First-principles data

GGA-PBEsol gives ordered Zn0.5Cd0.5Se (Cm) a mean distance from Cd to its 4 nearest neighbours of 2.618 Å and a mean distance from Zn to its 4 nearest neighbours of 2.467 Å.